DFT results

compound  symmetry  method  remark  net moment per formula unit [μB]
N4 Ta1 Ti2 W1  P$\bar{6}$m2  r2SCAN  the magnetic order is undecided  0.9